DFT results

## WMoS3Se (space group P3m1)
PBEsol on HSE06 bands+SOC results
μh (⊥ c, 300 K): 404.0 cm²/(V s)
hole mobility along the c axis at 300 K: 192.9 cm²/(V s)
hole mobility along the stress direction at 300 K: 192.9 cm²/(V s)
average μh normal to the stress axis at 300 K: 404.0 cm²/(V s)